Calculated properties

Q: What does HSE06 give for Be$_2$SnPbPAs$_3$ in #1?
A: The mean distance from Pb to its 4 nearest neighbours is 2.664 Å.